Simulation summary

MnVSe3F in Cm | r²SCAN+rVV10 | V/N: 19 Å3/atom